Simulation summary

Compound; Symmetry; Method; Magnetic moment per formula unit [μB]
Sc10Ti13N27; C2/m; r²SCAN; 0.00